Calculated properties

Compound & Symmetry & Method & Result \\
\hline
HgSnSeTe & P-6m2, No. 187 & rev-vdW-DF2 & conventional cell volume (Z = 2) 286.9 Å³ \\
hexagonal CdS & - & PET-MAD-S 1.6 (machine-learned potential) & conventional cell volume 101.4 Å³; number of formula units Z 2; volume per atom 25.35 Å³ \\
CuIn4 & Pm-3m, No. 221 & r²SCAN & conventional cell volume 130.5 Å³; number of atoms in the cell 5; volume per atom 26.09 Å³ \\
SiWO5 & I4mm & PET-OMAD-S (machine-learned potential) & conventional cell volume 207.0 Å³; number of atoms in the cell 14 \\
RbNaCoO3 & C2/c, No. 15 & r²SCAN+U & conventional cell volume (Z = 4) 337.2 Å³ \\
Ba16MgMn7I48 & P-1 & r²SCAN+U+rVV10 & conventional cell volume (72 atoms) 2875 Å³ \\
SrAu2SiSSe3 & P1 & r²SCAN+SOC & conventional cell volume (8 atoms) 210.9 Å³; volume per atom 26.36 Å³ \\
FeSi3 & Imma & r²SCAN & conventional cell volume (64 atoms) 850.6 Å³ \\
LiLa2O3H & Immm, No. 71 & MACE-MPA-0 (machine-learned potential) & conventional cell volume (14 atoms) 175.3 Å³ \\
Zn2PbO4 & Fd-3m, No. 227 & HSEsol+SOC & conventional cell volume 659.0 Å³; number of atoms in the cell 56 \\
Ag2ZnGeS4 & Pc, No. 7 & r²SCAN & conventional cell volume (Z = 2) 344.6 Å³; volume per atom 21.54 Å³ \\
InAuZrCl6 & P3m1, No. 156 & TM & conventional cell volume 273.6 Å³; number of formula units Z 1 \\